Computed values

## D022 Al3Ti
DFT (r2SCAN) results
entropy S at T = 298.15 K: 87.00 J/(mol K)
observed: standard entropy 94.56 J/(mol K) (298 K)

## In7Cu5Mg [Imm2]
DFT (r2SCAN) results
ΔE_hull: 102 meV atom⁻¹
cohesive energy: 2.91 eV atom⁻¹
electronic DOS g(E_F): 0.28 per eV per atom
γ_band: 8.6 mJ/(mol K²)
ρ: 7.81 g/cc

## Co5Hf4Mg [P4/mmm]
DFT (r2SCAN) results
ΔE_hull: 28 meV atom⁻¹
cohesive energy: 5.39 eV atom⁻¹
electronic DOS g(E_F): 0.30 per eV per atom
γ_band: 7.1 mJ/(mol K²)
ρ: 10.99 g/cc
energy of formation including the spin-orbit interaction: -0.318 eV atom⁻¹

## InPd4Ba2Sb3 [P-4m2]
DFT (r2SCAN) results
ΔE_hull: 11 meV atom⁻¹
cohesive energy: 3.90 eV atom⁻¹
electronic DOS g(E_F): 0.57 per eV per atom
γ_band: 13.4 mJ/(mol K²)
ρ: 8.03 g/cc
energy of formation including the spin-orbit interaction: -0.846 eV atom⁻¹

## Y3IrSi3 [C2/m]
DFT (r2SCAN) results
ΔE_hull: 0.0 meV atom⁻¹
cohesive energy: 5.79 eV atom⁻¹
electronic DOS g(E_F): 0.49 per eV per atom
γ_band: 7.98 mJ/(mol K²)
ρ: 6.38 g/cc
energy of formation including the spin-orbit interaction: -1.001 eV atom⁻¹

## WCaB3 [P2_1/m]
DFT (r2SCAN) results
ΔE_hull: 0.0 meV atom⁻¹
cohesive energy: 6.13 eV atom⁻¹
electronic DOS g(E_F): 0.24 per eV per atom
γ_band: 2.80 mJ/(mol K²)
ρ: 7.44 g/cc
energy of formation including the spin-orbit interaction: -0.396 eV atom⁻¹

## Ga4Pt2Ti3 [C2/m]
DFT (r2SCAN) results
ΔE_hull: 14 meV atom⁻¹
cohesive energy: 4.84 eV atom⁻¹
electronic DOS g(E_F): 0.35 per eV per atom
γ_band: 7.38 mJ/(mol K²)
ρ: 9.64 g/cc
energy of formation including the spin-orbit interaction: -0.749 eV atom⁻¹

## NdPdBi [F-43m]
r²SCAN+rVV10 results
vib. entropy (50 K): 19.8 J/(mol K)
vib. entropy (100 K): 54.9 J/(mol K)
vib. entropy (200 K): 101.4 J/(mol K)
vib. entropy (298 K): 130.2 J/(mol K)
vib. entropy (600 K): 181.8 J/(mol K)
vib. entropy (1000 K): 219.9 J/(mol K)

## Sc3SbTe2 [R-3m], element: Te
r²SCAN+rVV10, harmonic, at constant volume results
C_v (r2SCAN, harmonic, T = 298 K): 142.8 J/(mol K)

## IrOsCsP2 [I-4m2]
DFT (r2SCAN) results
ΔE_hull: 0.0 meV atom⁻¹
cohesive energy: 5.22 eV atom⁻¹
electronic DOS g(E_F): 0.22 per eV per atom
γ_band: 2.60 mJ/(mol K²)
ρ: 8.41 g/cc
energy of formation including the spin-orbit interaction: -0.648 eV atom⁻¹

## Ti2N [Pnnm], cell parameters taken from Zr2N
PBEsol+DMFT results
coefficient of the T-linear term in the electronic heat capacity: 6.561 mJ/(mol K²)

## WRu2Pt [P4/mmm]
DFT (r2SCAN) results
ΔE_hull: 69 meV atom⁻¹
cohesive energy: 6.74 eV atom⁻¹
electronic DOS g(E_F): 0.40 per eV per atom
γ_band: 3.80 mJ/(mol K²)
ρ: 16.79 g/cc
energy of formation including the spin-orbit interaction: -0.172 eV atom⁻¹

## ZnZrSi [Pnma]
DFT (r2SCAN) results
ΔE_hull: 32 meV atom⁻¹
cohesive energy: 4.56 eV atom⁻¹
electronic DOS g(E_F): 0.15 per eV per atom
γ_band: 1.05 mJ/(mol K²)
ρ: 6.28 g/cc

## Al2ZnPd4La [R-3m]
DFT (r2SCAN) results
ΔE_hull: 42 meV atom⁻¹
cohesive energy: 4.44 eV atom⁻¹
electronic DOS g(E_F): 0.42 per eV per atom
γ_band: 8.00 mJ/(mol K²)
ρ: 8.08 g/cc

## MoOCl3 [P2_1/c]
r²SCAN+U+rVV10 results
Cv (T = 50 K): 35.0 J/(mol K)
Cv (T = 100 K): 68.0 J/(mol K)
Cv (T = 200 K): 98.0 J/(mol K)
Cv (T = 298 K): 108.5 J/(mol K)
Cv (T = 600 K): 119.0 J/(mol K)
Cv (T = 1000 K): 122.5 J/(mol K)

## NaFeF3 [Pnma]
r²SCAN+U results
vib. entropy (50 K): 10.0 J/(mol K)
vib. entropy (100 K): 37.5 J/(mol K)
vib. entropy (200 K): 92.0 J/(mol K)
vib. entropy (298 K): 133.5 J/(mol K)
vib. entropy (600 K): 215.0 J/(mol K)
vib. entropy (1000 K): 277.5 J/(mol K)

## Zr6IrSe2 [P-62m]
DFT (r2SCAN) results
ΔE_hull: 49 meV atom⁻¹
cohesive energy: 6.06 eV atom⁻¹
electronic DOS g(E_F): 0.51 per eV per atom
γ_band: 10.89 mJ/(mol K²)
ρ: 8.26 g/cc
energy of formation including the spin-orbit interaction: -0.912 eV atom⁻¹

## Cu4MnSc5 [P4/mmm]
DFT (r2SCAN) results
ΔE_hull: 24 meV atom⁻¹
cohesive energy: 4.11 eV atom⁻¹
electronic DOS g(E_F): 0.62 per eV per atom
γ_band: 14.6 mJ/(mol K²)
ρ: 5.08 g/cc

## AmCu6O8Cl [Fm-3m]
r²SCAN+U results
ΔE_hull: 0.0 meV atom⁻¹
electronic DOS g(E_F): 0.15 per eV per atom
γ_band: 5.8 mJ/(mol K²)
ρ: 6.57 g/cc
energy of formation including the spin-orbit interaction: -1.268 eV atom⁻¹

## CoNi2Ga [P4/mmm], -3% uniaxial strain along [001], other dimensions held
PBEsol+DMFT results
coefficient of the T-linear term in the electronic heat capacity: 67.84 mJ/(mol K²)

## GaZn2La4 [R-3m]
DFT (r2SCAN) results
ΔE_hull: 97 meV atom⁻¹
cohesive energy: 3.38 eV atom⁻¹
electronic DOS g(E_F): 0.89 per eV per atom
γ_band: 14.63 mJ/(mol K²)
ρ: 6.20 g/cc

## CaMn2Bi2 [P-3m1]
r²SCAN+rVV10 results
Cv (T = 50 K): 56.0 J/(mol K)
Cv (T = 100 K): 96.0 J/(mol K)
Cv (T = 200 K): 116.0 J/(mol K)
Cv (T = 298 K): 120.5 J/(mol K)
Cv (T = 600 K): 123.5 J/(mol K)
Cv (T = 1000 K): 124.5 J/(mol K)

## CaGeO3 perovskite [Pnma]
r²SCAN, harmonic, at constant volume results
C_v (r2SCAN, harmonic, T = 298 K): 95.0 J/(mol K)

## GdPt4In [F-43m]
DFT (r2SCAN) results
ΔE_hull: 9 meV atom⁻¹
cohesive energy: 5.72 eV atom⁻¹
electronic DOS g(E_F): 0.55 per eV per atom
γ_band: 7.80 mJ/(mol K²)
ρ: 15.89 g/cc
energy of formation including the spin-orbit interaction: -0.839 eV atom⁻¹